Simulation summary

Within r2SCAN+U+rVV10, Rb2MnCl6 (Fm-3m, cubic) is found to have an elastic tensor component C11 of 29.4 GPa, an elastic tensor component C12 of 14.2 GPa and an elastic tensor component C44 of 13.7 GPa.